At the r2SCAN level, sodium copper trifluoride (NaCuF₃) (Ibam) shows a cell volume (20 atoms) of 240.4 Å³. According to PBE, ordered Sn₀.₁₂₅Ge₀.₁₂₅Si₀.₇₅O₂ (C2/m) has a cell volume (48 atoms) of 421.5 Å³ and a volume per atom of 8.781 Å³.